At the r²SCAN+U level, F6KMoRb2 [No. 225] shows a saturation magnetic polarisation J_s of 0.19 T.
At the PET-OMAD-S (machine-learned potential) level, As4GaIn4N [No. 82] shows a B_0 of 65 GPa.
According to r2SCAN meta-GGA, Al3N3V4Zr2 [No. 15] has an elastic modulus c44 of 127 GPa, an elastic modulus c55 of 127 GPa, an elastic modulus c66 of 131 GPa, an elastic modulus c15 of -6.1 GPa, an elastic modulus c25 of -10.2 GPa and an elastic modulus c35 of 3.3 GPa.
At the HSE06+BSE level, Sr2AlO3H [I4mm] shows a binding energy of the lowest zero-momentum exciton of 0.629 eV, a lowest bright exciton energy of 5.248 eV and an index of refraction at 589 nm (excitons included) of 2.025.
At the r2SCAN meta-GGA level, AcZn2PN4 [I-42m] shows a mean net atomic charge of Zn from Bader analysis of 1.04 e, a mean net atomic charge of Ac from Bader analysis of 2.10 e, a mean net atomic charge of P from Bader analysis of 3.50 e and a mean net atomic charge of N from Bader analysis of -1.92 e.
According to r²SCAN with HSE06 band edges, interstitial O in B6F2Li2O9 [No. 9] has a (0/+1) CTL above the VBM of 1.59 eV, a (0/+1) CTL below the CBM of 6.52 eV, a (-1/0) CTL above the VBM of 2.96 eV and a (-1/0) CTL below the CBM of 5.15 eV.
At the HSE06 hybrid DFT level, indium [No. 139] (+2% strain along the [001] axis, no transverse cell relaxation) shows a calculated E_gap of 0.00 eV. As measured, unstrained In (I4/mmm) has a band gap of 0 eV (a metal, no gap).
According to r²SCAN+rVV10, C16H18Se2 [P-1] has an energy separation ΔE to the next valence band of 0.15 eV.
According to r²SCAN with HSE06 band edges, P on Si's site in gamma-Si3N4 [Fd-3m] (site 8a at 0.12 0.12 0.12) has a (-1/+1) CTL above the VBM of 4.34 eV and a (-1/+1) CTL below the CBM of 0.41 eV.
According to r2SCAN meta-GGA, Ge2HfSi2Zr3 [No. 6] has a volume of 18.0 Å^3/atom.
At the MACE-MPA-0 (machine-learned potential) level, CoFeTa2Zr2 [No. 90] (1:1 superlattice) shows a Hill shear modulus of 43.82 GPa, a Young's modulus (Voigt–Reuss–Hill average) of 121.0 GPa, a polycrystalline Poisson's ratio ν (Hill average) of 0.381, an isotropic aggregate V_P of 4.597 km/s, a polycrystalline shear wave velocity of 2.015 km/s and a Debye temperature from elastic wave velocities of 263.9 K.
According to r2SCAN meta-GGA, AuCoPSr [No. 129] has an absolute value of the nuclear quadrupole coupling constant of cobalt of 26.4 MHz, a highest nuclear quadrupole resonance frequency of cobalt of 5.65 MHz and a quadrupole asymmetry parameter for phosphorus of 0.00.
According to r2SCAN meta-GGA, TaW3 [P4/mmm] has a plasma frequency of 6.7 eV, an rms Fermi velocity √⟨v_F²⟩ of 0.92 ×10⁶ m/s, a total DOS at the Fermi level (both spins) of 0.32 per eV per atom, a λ of 0.16, an electron–phonon transport coupling constant λ_tr of 0.16 and a phonon energy at which the cumulative transport electron-phonon coupling reaches half its total of 20 meV.
According to r2SCAN meta-GGA, LaPtY2 [No. 62] has a saturation magnetic polarisation J_s of 0.078 T and a spin polarization at E_F of 26 %.
According to r²SCAN+rVV10, V3Mo3Ge2 [R32] has a W_adh with MgO(001) (DFT, r²SCAN+rVV10) of 1.33 J m⁻².
According to r2SCAN meta-GGA, Ca2PdZn16 [R3m] has a worst-axis ρ_0λ of 19.5 ×10⁻¹⁶ Ω m².
According to r²SCAN with HSE06 band edges, Cu vacancy in Cu2GaAlO4 [P-3m1] (in the growth that favours it most) has an E_f(q = 0, E_F = E_VBM) of 1.84 eV and an E_f(q = -1, E_F = E_VBM) of 1.99 eV.
At the r²SCAN+rVV10 shifted to the HSE06 gap level, GdI6Sb [No. 5] shows a long-wavelength limit of the optical refractive index n_∞ of 2.34, a high-frequency dielectric constant of 5.47, a n(589 nm) of 2.51, an optical birefringence (λ → ∞) of 0.054, a birefringence at 589 nm of 0.079 and a V-number of 9.6.
According to vdW-DF2, RhS6Sc3 [No. 148] has a hole eff. mass (directional harmonic avg.) of 0.481 m_e, a Hill shear modulus of 40.26 GPa, a Young's modulus (Voigt–Reuss–Hill average) of 99.83 GPa, an elastic modulus C11 of 118.9 GPa, an elastic modulus C12 of 34.52 GPa and an elastic modulus C13 of 42.12 GPa.
At the MS1 level, GeSeTe3Zr [No. 36] shows a calculated E_gap of 0.55 eV.
At the r²SCAN+rVV10 level, W(110) on ZnTiO3(0001) (ilmenite structure) (remark: this method failed a lab check: a work of adhesion's change between two substrates) shows a work of separation (WoS) of 1.59 J m⁻², a W_ad (capped at 2γ_metal) of 1.59 J m⁻² and a Young's contact angle of 126 degrees.
According to r²SCAN+rVV10, a film of rock-salt GdSb(100) on tetragonal CuAl2(101) has a work of interfacial separation of 1.27 J m⁻², a shortest interfacial contact distance of 2.61 Å and a ΔΦ (GdSb relative to CuAl2) of -0.58 eV.
According to r2SCAN meta-GGA, Mg2Sc [No. 63] has a CIELAB lightness L* of 81, a redness (a*) of -1, a b* value of 1 and a chroma in the CIE L*a*b* colour space of 1.
According to r2SCAN meta-GGA, magnesium ultraphosphate [No. 14] has an E_above_hull of 0.0 meV atom⁻¹, an atomization energy per atom of 5.31 eV/atom and a ρ of 2.58 g/cc.
At the r2SCAN meta-GGA level, Ca2MgPd3Sb4 [No. 115] shows a volume of 23.2 Å^3/atom.
At the r²SCAN+rVV10 level, monolayer antimonene on NiTe2 shows an unrelaxed work of separation W_sep of 0.302 J m⁻², an interfacial separation d_int of 3.26 Å, a work function Φ of the contact of 4.67 eV and an E_vac(with sheet) − E_vac(without sheet) of -0.376 eV.
At the r2SCAN meta-GGA level, B2NiSc [No. 62] shows a Sc 3d orbital occupancy per atom of 1.8, a band center ε_3d − E_F of occupied Sc states of -2.60 eV, a Ni 3d orbital occupancy per atom of 8.7, a band center ε_3d − E_F of occupied Ni states of -2.69 eV, a B 2p orbital occupancy per atom of 2.7 and a band center ε_2p − E_F of occupied B states of -4.01 eV.
At the r²SCAN+rVV10 shifted to the HSE06 gap level, Ca6Pb2NCl [Fm-3m] shows a long-wavelength limit of the optical refractive index n_∞ of 4.01, a high-frequency dielectric constant of 16.1, a n(589 nm) of 3.84, an E_onset (direct absorption, α = 1/μm) of 0.50 eV, a calculated E_onset − E_g of 0.01 eV and an E_onset (direct absorption, α = 10/μm) of 1.07 eV.
At the r2SCAN meta-GGA level, Ca2Cu2Mg3 [No. 12] shows a shear elastic modulus of 22.2 GPa, an E-modulus of 56.5 GPa, a Poisson's ratio σ of 0.27, a ρ of 2.92 g/cc, a K of 41.2 GPa and a Ranganathan–Ostoja-Starzewski anisotropy index of 1.1.
At the HSE06 hybrid DFT level, Br5Hg2Li [No. 1] shows a calculated smallest valence-to-conduction band separation at the same k-point of 3.10 eV, a calculated band gap in the presence of spin-orbit coupling of 2.99 eV and a calculated direct gap E_g,dir with spin-orbit coupling included of 3.01 eV.
According to r2SCAN meta-GGA, the (001) surface of La(H2PO2)3 [P-1] (ending in H2P over O) has a change in distance of the outermost P atoms from the slab midplane on relaxation of -0.08 Å.
At the PET-OMat-S (machine-learned potential) level, Be2AsN3 [Cmc21] shows a volume of 8.8 Å^3/atom.